Simulation summary

Calculations on aluminum diboride (space group #191) with DFT (PBE) yield a unit cell volume of 25.74 Å³ and a number of formula units Z of 1.
Calculations on AuBiOTe (space group #67) with DFT (r2SCAN) yield a volume of the unit cell of 349.2 Å³, a number of atoms in the cell of 16 and a volume per atom of 21.83 Å³.